Computed values

r2SCAN run on Cr₄Al₂SiC (space group P6̄m2) (remark: doubtful; another spin order may be lower) finished: total magnetic moment = 6.04 μB per formula unit